Calculated properties

WMoN2 [Cm] by PET-OMAD-S (machine-learned potential) → volume of the conventional unit cell 317.6 Å³, number of formula units Z 8, volume per atom 9.925 Å³